First-principles data

In3Al4P7 (space group R3m) / GFN1-xTB (tight binding) / unit cell volume (hexagonal axes): 986.8 Å³ / number of atoms in the cell: 42 / volume per atom: 23.50 Å³